| Compound | Space group | System | Method | Remark | Result |
|---|---|---|---|---|---|
| diopside-type CaMgGe2O6 | - | holes | HSE06 + SOC | - | Seebeck coefficient at 300 K and a carrier concentration of 1e+18 cm⁻³ 657 μV K⁻¹; Seebeck coefficient at 300 K and a carrier concentration of 1e+19 cm⁻³ 459 μV K⁻¹; Seebeck coefficient at 300 K and a carrier concentration of 1e+20 cm⁻³ 267 μV K⁻¹; Seebeck coefficient at 300 K and a carrier concentration of 1e+21 cm⁻³ 111 μV K⁻¹ |
| Sr2PdZrO6 | P21/c | electrons | r2SCAN + SOC | - | Seebeck coefficient at 300 K and a carrier concentration of 1e+18 cm⁻³ -631 μV K⁻¹; Seebeck coefficient at 300 K and a carrier concentration of 1e+19 cm⁻³ -432 μV K⁻¹; Seebeck coefficient at 300 K and a carrier concentration of 1e+20 cm⁻³ -237 μV K⁻¹; Seebeck coefficient at 300 K and a carrier concentration of 1e+21 cm⁻³ -61 μV K⁻¹ |
| bismuth trifluoride | Pnma | holes | HSE06 + SOC | - | Seebeck coefficient at 300 K and a carrier concentration of 1e+18 cm⁻³ 731 μV K⁻¹; Seebeck coefficient at 300 K and a carrier concentration of 1e+19 cm⁻³ 532 μV K⁻¹; Seebeck coefficient at 300 K and a carrier concentration of 1e+20 cm⁻³ 334 μV K⁻¹; Seebeck coefficient at 300 K and a carrier concentration of 1e+21 cm⁻³ 138 μV K⁻¹ |
| HP-potassium triborate | - | electrons | HSE06 + SOC | - | Seebeck coefficient at 300 K and a carrier concentration of 1e+18 cm⁻³ -438 μV K⁻¹; Seebeck coefficient at 300 K and a carrier concentration of 1e+19 cm⁻³ -245 μV K⁻¹; Seebeck coefficient at 300 K and a carrier concentration of 1e+20 cm⁻³ -86 μV K⁻¹; Seebeck coefficient at 300 K and a carrier concentration of 1e+21 cm⁻³ -19 μV K⁻¹ |
| SrBi2F8 | C2/m | holes | r2SCAN + SOC | - | Seebeck coefficient at 300 K and a carrier concentration of 1e+18 cm⁻³ 637 μV K⁻¹; Seebeck coefficient at 300 K and a carrier concentration of 1e+19 cm⁻³ 439 μV K⁻¹; Seebeck coefficient at 300 K and a carrier concentration of 1e+20 cm⁻³ 246 μV K⁻¹; Seebeck coefficient at 300 K and a carrier concentration of 1e+21 cm⁻³ 84 μV K⁻¹ |
| Pd(AsF6)2 | P-1 | holes | HSE06 + SOC | The holes are so heavy that they may hop rather than move in bands, which the calculation assumes | Seebeck coefficient at 300 K and a carrier concentration of 1e+18 cm⁻³ 796 μV K⁻¹; Seebeck coefficient at 300 K and a carrier concentration of 1e+19 cm⁻³ 597 μV K⁻¹; Seebeck coefficient at 300 K and a carrier concentration of 1e+20 cm⁻³ 398 μV K⁻¹; Seebeck coefficient at 300 K and a carrier concentration of 1e+21 cm⁻³ 194 μV K⁻¹ |
| ZnMoO4 | P2/c | electrons | HSE06 + SOC | - | Seebeck coefficient at 300 K and a carrier concentration of 1e+18 cm⁻³ -522 μV K⁻¹; Seebeck coefficient at 300 K and a carrier concentration of 1e+19 cm⁻³ -326 μV K⁻¹; Seebeck coefficient at 300 K and a carrier concentration of 1e+20 cm⁻³ -148 μV K⁻¹; Seebeck coefficient at 300 K and a carrier concentration of 1e+21 cm⁻³ -45 μV K⁻¹ |
| lithium metasilicate | Cmc21 | holes | HSE06 + SOC | - | Seebeck coefficient at 300 K and a carrier concentration of 1e+18 cm⁻³ 688 μV K⁻¹; Seebeck coefficient at 300 K and a carrier concentration of 1e+19 cm⁻³ 490 μV K⁻¹; Seebeck coefficient at 300 K and a carrier concentration of 1e+20 cm⁻³ 294 μV K⁻¹; Seebeck coefficient at 300 K and a carrier concentration of 1e+21 cm⁻³ 123 μV K⁻¹ |
| Ca3BiAs | Pmmn | electrons | r2SCAN + SOC | The undoped crystal's own electrons and holes change the coefficient by 10 μV/K or more up to 10¹⁹ per cm³ at 900 K, and the second set's often at heavier doping and lower temperature too. Those values hang on the gap, and on giving electrons and holes the same relaxation time. r2SCAN usually makes a gap too narrow. HSE06 gives these bands a gap of 0.90 eV | Seebeck coefficient at 300 K and a carrier concentration of 1e+18 cm⁻³ -502 μV K⁻¹; Seebeck coefficient at 300 K and a carrier concentration of 1e+19 cm⁻³ -318 μV K⁻¹; Seebeck coefficient at 300 K and a carrier concentration of 1e+20 cm⁻³ -182 μV K⁻¹; Seebeck coefficient at 300 K and a carrier concentration of 1e+21 cm⁻³ -59 μV K⁻¹ |
| Bi2O(SO4)2 | P-1 | electrons | r2SCAN + SOC | The electrons are so heavy that they may hop rather than move in bands, which the calculation assumes | Seebeck coefficient at 300 K and a carrier concentration of 1e+18 cm⁻³ -658 μV K⁻¹; Seebeck coefficient at 300 K and a carrier concentration of 1e+19 cm⁻³ -460 μV K⁻¹; Seebeck coefficient at 300 K and a carrier concentration of 1e+20 cm⁻³ -260 μV K⁻¹; Seebeck coefficient at 300 K and a carrier concentration of 1e+21 cm⁻³ -58 μV K⁻¹ |
| BaRh2B2 | I4/mmm | electrons | r2SCAN + SOC | The undoped crystal's own electrons and holes change the coefficient by 10 μV/K or more up to 10²¹ per cm³ at 300 K, up to 10²¹ at 600 K and up to 10²¹ at 900 K, and the second set's often at heavier doping and lower temperature too. Those values, of which some even have their sign reversed, hang on the overlap, and on giving electrons and holes the same relaxation time. r2SCAN can close a real gap | Seebeck coefficient at 300 K and a carrier concentration of 1e+18 cm⁻³ 14 μV K⁻¹; Seebeck coefficient at 300 K and a carrier concentration of 1e+19 cm⁻³ 14 μV K⁻¹; Seebeck coefficient at 300 K and a carrier concentration of 1e+20 cm⁻³ 14 μV K⁻¹; Seebeck coefficient at 300 K and a carrier concentration of 1e+21 cm⁻³ 4 μV K⁻¹ |
| InSiP3 | Pnma | holes | r2SCAN + SOC | The undoped crystal's own electrons and holes change the coefficient by 10 μV/K or more up to 10¹⁸ per cm³ at 300 K, up to 10¹⁹ at 600 K and up to 10²⁰ at 900 K, and the second set's often at heavier doping and lower temperature too. Those values, of which some even have their sign reversed, hang on the gap, and on giving electrons and holes the same relaxation time. r2SCAN usually makes a gap too narrow. HSE06 gives these bands a gap of 0.50 eV | Seebeck coefficient at 300 K and a carrier concentration of 1e+18 cm⁻³ 205 μV K⁻¹; Seebeck coefficient at 300 K and a carrier concentration of 1e+19 cm⁻³ 262 μV K⁻¹; Seebeck coefficient at 300 K and a carrier concentration of 1e+20 cm⁻³ 96 μV K⁻¹ |
| titanite-type CaGe2O5 | C2/c | holes | r2SCAN + SOC | - | Seebeck coefficient at 300 K and a carrier concentration of 1e+18 cm⁻³ 714 μV K⁻¹; Seebeck coefficient at 300 K and a carrier concentration of 1e+19 cm⁻³ 516 μV K⁻¹; Seebeck coefficient at 300 K and a carrier concentration of 1e+20 cm⁻³ 319 μV K⁻¹; Seebeck coefficient at 300 K and a carrier concentration of 1e+21 cm⁻³ 136 μV K⁻¹ |
| Na3As-type sodium antimonide | - | electrons | HSE06 + SOC | - | Seebeck coefficient at 300 K and a carrier concentration of 1e+18 cm⁻³ -214 μV K⁻¹; Seebeck coefficient at 300 K and a carrier concentration of 1e+19 cm⁻³ -73 μV K⁻¹; Seebeck coefficient at 300 K and a carrier concentration of 1e+20 cm⁻³ -22 μV K⁻¹ |
| Sr2AgCuO4 | P4/mmm | electrons | r2SCAN + SOC | The undoped crystal's own electrons and holes change the coefficient by 10 μV/K or more up to 10²¹ per cm³ at 300 K, up to 10²¹ at 600 K and up to 10²¹ at 900 K, and the second set's often at heavier doping and lower temperature too. Those values, of which some even have their sign reversed, hang on the overlap, and on giving electrons and holes the same relaxation time. r2SCAN can close a real gap. HSE06 gives these bands no gap | Seebeck coefficient at 300 K and a carrier concentration of 1e+18 cm⁻³ 7 μV K⁻¹; Seebeck coefficient at 300 K and a carrier concentration of 1e+19 cm⁻³ 7 μV K⁻¹; Seebeck coefficient at 300 K and a carrier concentration of 1e+20 cm⁻³ 7 μV K⁻¹; Seebeck coefficient at 300 K and a carrier concentration of 1e+21 cm⁻³ 9 μV K⁻¹ |
| ordered CdSe0.5S0.5 | P3m1 | holes | HSE06 + SOC | - | Seebeck coefficient at 300 K and a carrier concentration of 1e+18 cm⁻³ 440 μV K⁻¹; Seebeck coefficient at 300 K and a carrier concentration of 1e+19 cm⁻³ 251 μV K⁻¹; Seebeck coefficient at 300 K and a carrier concentration of 1e+20 cm⁻³ 115 μV K⁻¹; Seebeck coefficient at 300 K and a carrier concentration of 1e+21 cm⁻³ 42 μV K⁻¹ |